Computed values

compound & functional & V/N [Å³/atom] \\
\hline
Tutton salt Cs$_2$Co(SO$_4$)$_2$·6H$_2$O & r2SCAN+U & 11.7 \\